Calculations on monoclinic Ba$_2$NbN$_3$ [#15] with r2SCAN yield a c$_v$ at 298 K of 0.302 J g⁻¹ K⁻¹.